DFT results

Task: estimate the r2SCAN with HSE06 band edges result for the Zn self-interstitial in O₄TiZn₂ [P4₃22] (remark: further charges may be stable).
Answer: ZPL for capture of a valence-band hole (initial charge state +1) 3.45 eV, reorganisation energy λ for hole capture by a centre of charge +1 0.77 eV, mean phonon energy ħω for hole capture at q = +1 69 meV, Huang–Rhys factor S (lower bound, hole capture, q = +1) 11.2, classical barrier ΔE_b for non-radiative hole capture in the +1 charge state 2.31 eV and free-to-bound emission peak (radiative hole capture, initial q = +1) 2.67 eV

Q: What does r2SCAN with HSE06 band edges give for a vacant O site in Al₂As₂Ga₂O₉ [Pbam] (2c site (0, 0.5, 0))?
A: The ZPL for capture of a valence-band hole (initial charge state -1) is 4.32 eV, the reorganisation energy λ for hole capture by a centre of charge -1 is 1.00 eV, the mean phonon energy ħω for hole capture at q = -1 is 52 meV, the Huang–Rhys factor S (lower bound, hole capture, q = -1) is 19.1, the classical barrier ΔE_b for non-radiative hole capture in the -1 charge state is 2.77 eV and the free-to-bound emission peak (radiative hole capture, initial q = -1) is 3.32 eV.

Task: estimate the r2SCAN+rVV10 with HSE06 band edges result for Bi-site Ni in BaBi₂O₄ [C2/m] (4i position, fractional coordinates 0.43, 0, 0.74).
Answer: ZPL for capture of a valence-band hole (initial charge state -1) 2.02 eV, reorganisation energy λ for hole capture by a centre of charge -1 0.97 eV, mean phonon energy ħω for hole capture at q = -1 45 meV, Huang–Rhys factor S (lower bound, hole capture, q = -1) 21.6, classical barrier ΔE_b for non-radiative hole capture in the -1 charge state 0.29 eV and free-to-bound emission peak (radiative hole capture, initial q = -1) 1.05 eV

Q: What does r2SCAN+rVV10 with HSE06 band edges give for O-site N in O₃Pb₂ [R-3] (remark: further charges may be stable)?
A: The ZPL energy for electron capture by the 0 charge state is 1.37 eV, the d_FC (electron capture, initial charge state 0) is 0.48 eV, the mean phonon energy ħω for electron capture at q = 0 is 45 meV, the classical electron capture barrier ΔE_b (initial charge 0) is 0.41 eV, the emission peak energy for radiative electron capture in charge state 0 is 0.89 eV and the 300 K emission peak width (FWHM) for capture of a CBM electron by the 0 charge state is 0.41 eV.